Calculated properties

Formula  Symmetry  Theory  Result
CsAlF4  C2/c  r2SCAN  volume of the unit cell 442.1 Å³; number of formula units Z 4
Cs4BeBi2  R-3m  r2SCAN+rVV10  cell volume V (hexagonal axes, 21 atoms) 1076 Å³